Calculated properties

At the derived from the RPA on a second structure type (on r²SCAN's orbitals) level, half-Heusler NiSbY shows an absolute RPA energy difference relative to the ZrBeSi-type structure of 95 meV atom⁻¹.